Task: estimate the r2SCAN result for Ni3C (space group P6322).
Answer: Ni 3d PDOS per atom integrated over occupied states 8.7, centroid of the occupied Ni 3d PDOS (EF = 0) -2.12 eV, C 2p PDOS per atom integrated over occupied states 3.5 and centroid of the occupied C 2p PDOS (EF = 0) -6.01 eV

Q: What does r²SCAN+rVV10 give for Ba4In2O7 (space group Cmcm)?
A: The O 2p PDOS per atom integrated over occupied states is 5.2 and the DOS-weighted average of E − E_VBM over occupied O 2p states is -1.61 eV.

Q: What does r2SCAN give for Sc6GeP2Te3 (space group C2/m)?
A: The Sc 3d PDOS per atom integrated over occupied states is 1.8, the centroid of the occupied Sc 3d PDOS (EF = 0) is -2.79 eV, the Ge 4s PDOS per atom integrated over occupied states is 1.4, the centroid of the occupied Ge 4s PDOS (EF = 0) is -8.59 eV, the Ge 4p PDOS per atom integrated over occupied states is 3.4 and the centroid of the occupied Ge 4p PDOS (EF = 0) is -2.07 eV.

Q: What does r²SCAN+rVV10 give for Rb2BaCd2Se4 (space group C2/m)?
A: The Rb 4p PDOS per atom integrated over occupied states is 6.0, the DOS-weighted average of E − E_VBM over occupied Rb 4p states is -10.77 eV, the Ba 5p PDOS per atom integrated over occupied states is 6.0, the DOS-weighted average of E − E_VBM over occupied Ba 5p states is -12.17 eV, the Cd 4d PDOS per atom integrated over occupied states is 10 and the DOS-weighted average of E − E_VBM over occupied Cd 4d states is -8.17 eV.

Q: What does r2SCAN give for Nd4Na5Ge4O16F (space group I-4)?
A: The O 2p PDOS per atom integrated over occupied states is 5.0, the DOS-weighted average of E − E_VBM over occupied O 2p states is -1.57 eV, the F 2p PDOS per atom integrated over occupied states is 5.6 and the DOS-weighted average of E − E_VBM over occupied F 2p states is -3.11 eV.

Q: What does r2SCAN give for In2Au (space group P21/m)?
A: The Au 5d PDOS per atom integrated over occupied states is 9.6, the centroid of the occupied Au 5d PDOS (EF = 0) is -5.14 eV, the In 5s PDOS per atom integrated over occupied states is 1.3, the centroid of the occupied In 5s PDOS (EF = 0) is -5.11 eV, the In 5p PDOS per atom integrated over occupied states is 1.9 and the centroid of the occupied In 5p PDOS (EF = 0) is -3.88 eV.

Q: What does r2SCAN give for GaIrSr6 (space group Amm2)?
A: The Ir 5d PDOS per atom integrated over occupied states is 8.6, the centroid of the occupied Ir 5d PDOS (EF = 0) is -2.27 eV, the Ga 4s PDOS per atom integrated over occupied states is 1.6, the centroid of the occupied Ga 4s PDOS (EF = 0) is -6.23 eV, the Ga 4p PDOS per atom integrated over occupied states is 2.8 and the centroid of the occupied Ga 4p PDOS (EF = 0) is -2.30 eV.

Q: What does r2SCAN give for Ti5Sc (space group C2/c)?
A: The Sc 3d PDOS per atom integrated over occupied states is 2.1, the centroid of the occupied Sc 3d PDOS (EF = 0) is -1.15 eV, the Ti 3d PDOS per atom integrated over occupied states is 3.0 and the centroid of the occupied Ti 3d PDOS (EF = 0) is -1.15 eV.

Q: What does r2SCAN give for Y3S4 (space group Cmmm)?
A: The Y 4d PDOS per atom integrated over occupied states is 1.9, the S 3p PDOS per atom integrated over occupied states is 4.7 and the centroid of the occupied S 3p PDOS (EF = 0) is -4.37 eV.

Task: estimate the r2SCAN result for InV2C (space group P63/mmc).
Answer: C 2p PDOS per atom integrated over occupied states 3.3 and centroid of the occupied C 2p PDOS (EF = 0) -4.60 eV

Task: estimate the r2SCAN result for Co8Hf3Mg (space group P3m1).
Answer: Hf 5d PDOS per atom integrated over occupied states 3.3, centroid of the occupied Hf 5d PDOS (EF = 0) -2.74 eV, Co 3d PDOS per atom integrated over occupied states 7.8 and centroid of the occupied Co 3d PDOS (EF = 0) -2.64 eV

Task: estimate the r2SCAN result for Na3Sc3SnO8 (space group R-3m).
Answer: O 2p PDOS per atom integrated over occupied states 5.1 and DOS-weighted average of E − E_VBM over occupied O 2p states -1.43 eV

Q: What does r2SCAN give for IrNi8Y3 (space group R-3m)?
A: The Y 4d PDOS per atom integrated over occupied states is 2.3, the centroid of the occupied Y 4d PDOS (EF = 0) is -2.79 eV, the Ni 3d PDOS per atom integrated over occupied states is 8.8, the centroid of the occupied Ni 3d PDOS (EF = 0) is -1.95 eV, the Ir 5d PDOS per atom integrated over occupied states is 8.1 and the centroid of the occupied Ir 5d PDOS (EF = 0) is -3.02 eV.

Task: estimate the r²SCAN+U result for TiVMoO6 (space group P42nm).
Answer: O 2p PDOS per atom integrated over occupied states 4.9 and DOS-weighted average of E − E_VBM over occupied O 2p states -4.32 eV

Q: What does r2SCAN give for VFe2Te4 (space group C2/m)?
A: The Te 5p PDOS per atom integrated over occupied states is 4.5 and the centroid of the occupied Te 5p PDOS (EF = 0) is -3.20 eV.

Q: What does r2SCAN give for Al3RuSc6 (space group P21/m)?
A: The Sc 3d PDOS per atom integrated over occupied states is 1.9, the centroid of the occupied Sc 3d PDOS (EF = 0) is -1.53 eV, the Ru 4d PDOS per atom integrated over occupied states is 7.5, the centroid of the occupied Ru 4d PDOS (EF = 0) is -2.19 eV, the Al 3p PDOS per atom integrated over occupied states is 2.6 and the centroid of the occupied Al 3p PDOS (EF = 0) is -2.24 eV.

Task: estimate the r2SCAN result for K3CuGe4 (space group Pmmn).
Answer: Ge 4p PDOS per atom integrated over occupied states 3.0 and DOS-weighted average of E − E_VBM over occupied Ge 4p states -1.88 eV

Q: What does r2SCAN give for Sn3RhNb12 (space group Pmmm)?
A: The Sn 5p PDOS per atom integrated over occupied states is 2.8 and the centroid of the occupied Sn 5p PDOS (EF = 0) is -3.37 eV.

Q: What does r2SCAN give for Ga9Pd2Sc3 (space group Immm)?
A: The Ga 4p PDOS per atom integrated over occupied states is 2.3 and the centroid of the occupied Ga 4p PDOS (EF = 0) is -4.21 eV.

Q: What does r2SCAN give for BiSn3Ag4Sr2 (space group P-4m2)?
A: The Bi 6s PDOS per atom integrated over occupied states is 1.9, the centroid of the occupied Bi 6s PDOS (EF = 0) is -11.08 eV, the Bi 6p PDOS per atom integrated over occupied states is 3.7 and the centroid of the occupied Bi 6p PDOS (EF = 0) is -2.99 eV.

Task: estimate the r2SCAN result for Ga2Mn3Dy3Si (space group P-62m).
Answer: Ga 4p PDOS per atom integrated over occupied states 2.7, centroid of the occupied Ga 4p PDOS (EF = 0) -1.71 eV, Si 3p PDOS per atom integrated over occupied states 3.5 and centroid of the occupied Si 3p PDOS (EF = 0) -3.03 eV

Task: estimate the r²SCAN+rVV10 result for U2CeNa3Se6 (space group C2/m).
Answer: Se 4p PDOS per atom integrated over occupied states 4.7 and DOS-weighted average of E − E_VBM over occupied Se 4p states -3.35 eV

Q: What does r²SCAN+rVV10 give for C21H13N3O2 (space group P-1)?
A: The N 2p PDOS per atom integrated over occupied states is 3.1 and the DOS-weighted average of E − E_VBM over occupied N 2p states is -5.20 eV.

Task: estimate the r²SCAN+rVV10 result for C13H15NO4 (space group P-1).
Answer: C 2p PDOS per atom integrated over occupied states 2.7, DOS-weighted average of E − E_VBM over occupied C 2p states -5.34 eV, H 1s PDOS per atom integrated over occupied states 0.7, DOS-weighted average of E − E_VBM over occupied H 1s states -5.51 eV, O 2p PDOS per atom integrated over occupied states 4.3 and DOS-weighted average of E − E_VBM over occupied O 2p states -4.62 eV